Calculated properties

Crystal; Space group; Theory; Result
Sc2Zr4Ga3C3; C2/c, #15; r2SCAN meta-GGA; ρ × λ (worst axis) 75.5 ×10⁻¹⁶ Ω m²
Co2RuIr2; C2/m, #12; r2SCAN meta-GGA; "nearest-neighbour Co–Co distance 2.53 angstrom; nearest-neighbour Ir–Ir distance 2.56 angstrom; nearest-neighbour bond length d(Co–Ru) 2.57 angstrom"
Sr6PaO8; Fm-3m; r2SCAN meta-GGA; electron effective mass m* 0.68 m_e
Hf2ZrAgN; P4/mmm; r2SCAN meta-GGA; "average atomic basin volume of hafnium from Bader analysis 16.2 Å³; average atomic basin volume of zirconium from Bader analysis 15.4 Å³; average atomic basin volume of silver from Bader analysis 26.9 Å³; average atomic basin volume of nitrogen from Bader analysis 12.0 Å³"